First-principles data

## AcTlCl4 [Pnma]
r2SCAN+rVV10 results
convex hull distance ΔE_hull: 0.0 meV atom⁻¹
cohesive energy per atom: 4.31 eV atom⁻¹
ρ_calc: 5.62 g/cc
heat of formation with spin-orbit effects included: -2.366 eV atom⁻¹

## Zr2Cs3Cl9 [P6_3/mmc]
r2SCAN+rVV10 results
convex hull distance ΔE_hull: 7 meV atom⁻¹
cohesive energy per atom: 4.18 eV atom⁻¹
ρ_calc: 3.58 g/cc